* C13H11N3O2 [Cc]: r2SCAN+rVV10 calculated minimum direct energy gap 1.62 eV
* Zn₅BeSe₄Br₄ [#111]: DFT-HSE06 calculated minimum direct energy gap 3.48 eV, volumetric mass density 4.25 g/cm^3, decomposition energy (negative if stable) 24 meV per atom
* C₁₀H₂₀F₂N₂O₂Si₂ [#14]: DFT-HSE06 calculated minimum direct energy gap 6.32 eV, calculated band gap with SOC 6.25 eV
* C5H7NO [P21/c]: DFT-HSE06 calculated minimum direct energy gap 4.37 eV, calculated band gap with SOC 4.37 eV
* SrAgBiS3 [P21/m]: DFT-HSE06 calculated minimum direct energy gap 2.01 eV, calculated band gap with SOC 1.30 eV, calculated smallest direct gap including spin–orbit coupling (SOC) 1.36 eV
* Rb₂InBr₃ (rubidium indium bromide) [#15]: r2SCAN+rVV10 calculated minimum direct energy gap 3.29 eV
* C₁₉H₁₁BrN₂O₃ [#2]: DFT-HSE06 calculated minimum direct energy gap 3.08 eV, calculated band gap with SOC 3.06 eV
* BaGdAgFeO₅ [#99]: DFT-HSE06 calculated minimum direct energy gap 1.45 eV
* AgC3O2N4H3 [P-1]: GW (G0W0@r2SCAN) calculated minimum direct energy gap 5.74 eV, Z factor at the valence band edge 0.77, renormalisation factor Z at the conduction-band minimum 0.80, calculated band gap with SOC 5.61 eV, calculated smallest direct gap including spin–orbit coupling (SOC) 5.70 eV
* Sr₃CeTh₂P₆ (strontium cerium thorium phosphide) [#12]: DFT-HSE06 calculated minimum direct energy gap 1.28 eV, calculated band gap with SOC 0.95 eV, calculated smallest direct gap including spin–orbit coupling (SOC) 1.18 eV
* K₂ReI₂Br₄ [#12]: r2SCAN+rVV10 calculated minimum direct energy gap 1.78 eV, calculated band gap with SOC 1.52 eV
* K₃BiO₃ (potassium bismuth oxide) [#217]: DFT-HSE06 calculated minimum direct energy gap 4.10 eV, calculated band gap with SOC 3.93 eV, calculated smallest direct gap including spin–orbit coupling (SOC) 3.96 eV
* WSbOF₉ [#85]: DFT-HSE06 calculated minimum direct energy gap 6.14 eV
* Cr₂ZrO₈ (chromium zirconium oxide) [#164]: DFT-HSE06 calculated minimum direct energy gap 3.43 eV, calculated band gap with SOC 3.31 eV
* PbSn₂Br₆ (lead tin bromide) [#166]: DFT-HSE06 calculated minimum direct energy gap 2.88 eV, calculated band gap with SOC 2.47 eV, calculated smallest direct gap including spin–orbit coupling (SOC) 2.63 eV
* Rb₃CuSi₄ (rubidium copper silicide) [#59]: DFT-HSE06 calculated minimum direct energy gap 1.76 eV, calculated band gap with SOC 1.61 eV
* Ba₂CaAl₂As₄ (barium calcium aluminum arsenide) [#12]: DFT-HSE06 calculated minimum direct energy gap 0.89 eV, calculated band gap with SOC 0.84 eV
* Li₃RaP₂ (lithium radium phosphide) [#12]: DFT-HSE06 calculated minimum direct energy gap 1.23 eV, calculated band gap with SOC 1.05 eV, calculated smallest direct gap including spin–orbit coupling (SOC) 1.24 eV
* LiMnVF₆ (lithium manganese vanadium fluoride) [#102]: DFT-HSE06 calculated minimum direct energy gap 3.59 eV
* TlCa₂AcSe₄ (thallium calcium actinium selenide) [#10]: r2SCAN+rVV10 calculated minimum direct energy gap 1.57 eV, calculated band gap with SOC 0.90 eV
* CsAuCl₂ (cesium gold chloride) [#166]: DFT-HSE06 calculated minimum direct energy gap 5.44 eV, calculated band gap with SOC 4.73 eV, calculated smallest direct gap including spin–orbit coupling (SOC) 5.15 eV
* AgCuHgSnTe4 [I-4]: DFT-HSE06 calculated minimum direct energy gap 0.32 eV, volumetric mass density 6.47 g/cm^3, decomposition energy (negative if stable) 0 meV per atom
* NaSm₂CuS₄ (sodium samarium copper sulfide) [#63]: DFT-HSE06 (remark: 4f levels left out) calculated minimum direct energy gap 1.91 eV
* Sc₂SnS₄ (scandium tin sulfide) [#62]: DFT-HSE06 calculated minimum direct energy gap 1.90 eV
* BiScWO6 [P-31c]: DFT-HSE06 calculated minimum direct energy gap 3.12 eV, calculated band gap with SOC 2.22 eV, calculated smallest direct gap including spin–orbit coupling (SOC) 2.66 eV
* M'-lutetium orthotantalate: DFT-HSE06 calculated minimum direct energy gap 6.11 eV
* Bi₃GaO₆ (bismuth gallium oxide) [#14]: DFT-HSE06 calculated minimum direct energy gap 3.14 eV, calculated band gap with SOC 2.72 eV, calculated smallest direct gap including spin–orbit coupling (SOC) 2.85 eV
* Pb₄(BO₃)₂(SO₄) [#14], at the r2SCAN geometry: an optimally tuned hybrid with spin-orbit coupling calculated minimum direct energy gap 4.91 eV [experiment: band gap = 4.03 eV (monoclinic)]
* MgAl2O4 spinel [Fd-3m]: DFT-HSE06 calculated minimum direct energy gap 7.19 eV
* Rb₂CuBr₃ (rubidium copper bromide) [#62]: r2SCAN+rVV10 calculated minimum direct energy gap 2.32 eV
* Cs₃NaAu₂P₂ (cesium sodium gold phosphide) [#6]: DFT-HSE06 calculated minimum direct energy gap 1.35 eV, calculated band gap with SOC 1.23 eV, calculated smallest direct gap including spin–orbit coupling (SOC) 1.31 eV
* AgCuIn₂S₄ (silver copper indium sulfide) [#82]: DFT-HSE06 calculated minimum direct energy gap 1.25 eV, calculated band gap with SOC 1.24 eV